First-principles data

According to r2SCAN meta-GGA, Si on Al's site next to interstitial H in θ-Al2O3 (C2/m) has a metastable transition level above valence band (+2/+1) of 3.94 eV and a metastable transition level above valence band (+1/0) of 1.49 eV.